First-principles data

Compound & Space group & Functional & K$_{0}$ [GPa] \\
\hline
BaCaMn$_{4}$P$_{4}$ & No. 6 & PET-OMat-S (machine-learned potential) & 57 \\
AgNbMoAl & No. 99 & PBEsol & 151 \\
Sc$_{3}$Ga & No. 194 & r²SCAN & 71 \\
ScFe$_{4}$Ga$_{4}$Al$_{4}$ & No. 139 & r²SCAN & 106 \\
Au$_{2}$Ag$_{3}$ & No. 10 & EAM (force field) & 123 \\
Mg$_{6}$Sb$_{5}$ & No. 167 & r2SCAN+rVV10 & 44 \\
CdSiAs$_{2}$ & No. 115 & r2SCAN+rVV10 & 69 \\
anti-CdI2-type Ta$_{2}$C & - & r2SCAN+rVV10 & 278 \\
KSc21Te32 & P2/m & r2SCAN+rVV10 & 41 \\
BiCu$_{3}$Co$_{4}$O$_{12}$ & No. 204 & r2SCAN+U & 243 \\
Nd$_{3}$TaO$_{7}$ & No. 20 & r²SCAN & 139 \\
CeO & Fm-3m & r2SCAN+U & 132 \\
Sc$_{3}$Pd$_{4}$Zn$_{2}$ & No. 12 & PBEsol & 120 \\
La$_{2}$RhSi & No. 160 & r2SCAN+rVV10 & 34 \\
Sc$_{6}$NiIn$_{2}$ & No. 189 & r²SCAN & 73 \\
Sr$_{2}$Al$_{3}$Si & No. 25 & r²SCAN & 49 \\